According to GGA-PBEsol, β-MoGe2 (I4/mmm) has a cell volume of 89.13 Å³ and a number of atoms in the cell of 6.